With DFT (r2SCAN), we obtain for amorphous Fe78B12Zr10 (remark: a learned potential made the glass) a constant-volume specific heat (harmonic approximation, 500 K) of 0.442 J g⁻¹ K⁻¹ and a constant-volume specific heat (harmonic approximation, 600 K) of 0.448 J g⁻¹ K⁻¹.
With DFT (r2SCAN), we obtain for Ca₂Au₃In (Fmmm) an EFG V_zz (In) of 25.6 ×10²¹ V/m², an In-site field-gradient asymmetry parameter of 0.06, a magnitude of the In quadrupole coupling constant of 477 MHz and a highest NQR transition frequency for In of 79.5 MHz.
Calculations on ZnBeSe₂ (I4̄2d) with DFT (r2SCAN) (remark: signs depend on the cell's orientation) yield an ionic Pockels coefficient r63 of 0.00 pm/V and an ionic Pockels coefficient r41 of 0.26 pm/V.
Calculations on Cu₃Mn₃S₈ (R3̄m) with DFT (r2SCAN) yield a formation energy from the elements of -0.63 eV per atom.